Calculated properties

| compound | symmetry | theory | unit cell volume (16 atoms) [Å³] |
|---|---|---|---|
| Hg$_{8}$N$_{4}$I$_{3}$Cl | #164 | HSE06 | 447.5 |